Computed values

compound	symmetry	theory	remark	result
h-yttrium indium oxide	-	DFT-PBEsol	-	volume of the unit cell 416.0 Å³; number of atoms in the cell 30
YMnRuP2	I-4m2	DFT-r2SCAN	-	unit cell volume (Z = 2) 149.7 Å³
Pb3ZrSn2O9	Cmmm	DFT-r2SCAN	-	unit cell volume 415.6 Å³; number of atoms in the cell 30
rutile-type ruthenium(IV) oxide	-	GFN1-xTB (tight binding)	-	unit-cell volume (6 atoms) 63.37 Å³
HfIn2Br6	C2/m, monoclinic	PET-MAD-S 1.6 (machine-learned potential)	-	volume of the conventional unit cell (Z = 2) 590.8 Å³
PbSnSeTe	Pmn21, orthorhombic	DFT (LDA)	-	conventional cell volume (Z = 2) 231.1 Å³
niobium metal (Nb)	Im-3m, cubic	MS2	-	unit cell volume (2 atoms) 36.11 Å³
GaZnHgAs2	P2/m, monoclinic	PET-OMAD-S (machine-learned potential)	-	cell volume V 103.7 Å³; number of atoms in the cell 5; volume per atom 20.74 Å³
TiZrHf2O8	P2, monoclinic	MACE-MPA-0 (machine-learned potential)	-	unit-cell volume 165.8 Å³; number of formula units Z 1
Mg2SeTe	P4/mmm, tetragonal	DFT-HSE06	-	unit-cell volume 93.47 Å³; number of formula units Z 1; volume per atom 23.37 Å³
In2SbBi	R3m	DFT-PBEsol	-	conventional cell volume (hexagonal axes, Z = 3) 435.2 Å³
Bi2YO4I	P4/mmm, tetragonal	DFT-r2SCAN	-	conventional cell volume (8 atoms) 148.0 Å³; volume per atom 18.50 Å³
Al2Ga4Mg3Te12	C2, monoclinic	DFT-r2SCAN	-	conventional cell volume 1376 Å³; number of formula units Z 2
AgTiHf	P4/nmm, tetragonal	DFT-r2SCAN	-	conventional cell volume (Z = 2) 112.0 Å³
tricalcium tungstate (Ca3WO6)	R-3, rhombohedral	DFT-r2SCAN	-	unit cell volume (hexagonal axes, Z = 6) 831.0 Å³
Al4CuNi5	P4/mmm, tetragonal	MACE-MPA-0 (machine-learned potential)	-	unit cell volume (10 atoms) 118.8 Å³
NiCoZrHf	Amm2, orthorhombic	r2SCAN+rVV10	-	cell volume (Z = 2) 126.7 Å³
MgCdSTe	R3m	BEEF-vdW	-	cell volume V (hexagonal axes) 358.6 Å³; number of formula units Z 3; volume per atom 29.89 Å³
Mn2FeNi	P4/mmm	MEAM (force field)	-	unit cell volume 47.41 Å³; number of atoms in the cell 4; volume per atom 11.85 Å³
Al4MgTe7	P1, triclinic	HSEsol	-	unit-cell volume 372.7 Å³; number of formula units Z 1; volume per atom 31.06 Å³
Cu4Ag2Al9	C2	DFT-PBEsol	-	volume of the conventional unit cell (30 atoms) 441.2 Å³
MoNbNaO6	P1, triclinic	DFT-r2SCAN	-	unit cell volume (18 atoms) 231.8 Å³
Hf2SrBa3Se8	C2, monoclinic	DFT-PBEsol	-	volume of the unit cell 903.8 Å³; number of formula units Z 2
BaSrGe	F-43m	DFT-PBEsol	-	cell volume V (Z = 4) 466.6 Å³
VLaF6	Fm-3m, cubic	r2SCAN+U	-	volume of the unit cell (32 atoms) 624.3 Å³
LaCsSTe	R3m, rhombohedral	DFT-r2SCAN	-	unit cell volume (hexagonal axes) 455.2 Å³; number of atoms in the cell 12; volume per atom 37.93 Å³
SnAg2RaS4	I222, orthorhombic	PET-MAD-S 1.6 (machine-learned potential)	-	unit-cell volume 427.7 Å³; number of atoms in the cell 16
MnNaKS3	Cmcm, orthorhombic	r2SCAN+rVV10	-	volume of the unit cell 579.1 Å³; number of formula units Z 4
mercuric telluride (HgTe)	P63/mmc, hexagonal	AM05	doubtful: it relaxed to a cell whose proportions differ from the given one's by over 8%	unit cell volume (4 atoms) 141.8 Å³; volume per atom 35.45 Å³
AlIn3As4	R3m, rhombohedral	LDA+SOC	-	unit cell volume (hexagonal axes, 24 atoms) 624.2 Å³; volume per atom 26.01 Å³
wurtzite gallium(III) arsenide	-	DFT (LDA)	-	volume of the unit cell (Z = 2) 89.25 Å³
Sn2V	Fddd, orthorhombic	DFT-PBE	-	conventional cell volume (48 atoms) 985.0 Å³; volume per atom 20.52 Å³